Simulation summary

InSn [P4/mmm] by DFT-PBEsol (remark: doubtful: the cell and its end members may not have kept one structure) => mixing energy relative to In and Sn in the I4/mmm structure 6.003 meV/atom